* Ba4TiIrO8 (Cmmm, #65): r2SCAN meta-GGA hole effective mass along the c axis 1.8 m_e, effective mass of holes in the a direction 2.1 m_e, hole effective mass along the b axis 12 m_e
* β-Sn2P2O7, holes: HSE06 + SOC (remark: The holes are so heavy that they may hop rather than move in bands, which the calculation assumes) peak thermoelectric power factor per relaxation time at room temperature 3.0 ×10¹⁰ W/(m K² s), peak thermoelectric power factor per relaxation time at 600 K 3.2 ×10¹⁰ W/(m K² s), peak thermoelectric power factor per relaxation time at 900 K 4.3 ×10¹⁰ W/(m K² s)
* CaSeO4 (Cmce), at 600 K: r2SCAN meta-GGA frequency below which phonons contribute 50% of κ_L in 100 nm grains 66 cm^-1, frequency below which phonons contribute 90% of κ_L in 100 nm grains 207 cm^-1
* HfSe (P-6m2, #187): r2SCAN meta-GGA ΔH_f -1.3 eV/atom
* SrMoIr (P4/nmm, #129): DFT (PBEsol) lowest zone-centre optic mode frequency (negative when imaginary) 82.94 cm^-1, ab-plane electron-phonon resistivity at room temperature 21.32 μΩ·cm, phonon contribution to the c-axis resistivity at room temperature 141.6 μΩ·cm, electron-phonon interaction constant lambda 0.411, electron mean free path at room temperature 5.616 nm
* Ba2SrLa3Ca6 (I4mm, #107), (110) biaxial strain, ε_∥ = +3%, ε_⊥ = 0: CHGNet 0.3.0 (machine-learned potential) lowest zone-centre optic mode frequency (negative when imaginary) 31.06 cm^-1
* Cu3NbTe2S2 (Cmm2): r2SCAN meta-GGA rigidity modulus 26 GPa, Young modulus 64 GPa
* C10H6Se2 (P-1, #2), at the lattice parameters of C10H6S2: r2SCAN+D3(BJ)+SOC direction-averaged hole mass m_h (harmonic mean) 2.138 m_e
* HfPd6Cu2 (C2/m): r2SCAN meta-GGA density of electronic states at ε_F 0.33 per eV per atom
* RbCd4P2As (R-3m, #166): r2SCAN meta-GGA lowest zone-centre optic mode frequency (negative when imaginary) 37.01 cm^-1
* SrIr2In5 (Immm): r2SCAN meta-GGA number of 5d electrons per iridium atom in filled states 8.2, normalized first moment of the occupied Ir 5d projected density of states about E_F -2.33 eV, number of 5s electrons per indium atom in filled states 1.1, normalized first moment of the occupied In 5s projected density of states about E_F -5.73 eV, number of 5p electrons per indium atom in filled states 2.1, normalized first moment of the occupied In 5p projected density of states about E_F -3.27 eV
* Rh(111)/TaN(10−10) (tungsten carbide structure) stack: r2SCAN+rVV10 (remark: this method failed its lab check) separation work 2.89 J m⁻², work of adhesion (capped at twice the metal surface energy) 2.89 J m⁻², θ_c 85 °